DFT results

With r²SCAN+rVV10, we obtain for VW4Se10 (R3m) a vib. free energy (50 K) of 35 meV per atom, a vib. free energy (100 K) of 32 meV per atom, a vib. free energy (200 K) of 16 meV per atom, a vib. free energy (298 K) of -11 meV per atom, a vib. free energy (600 K) of -135 meV per atom and a vib. free energy (1000 K) of -359 meV per atom.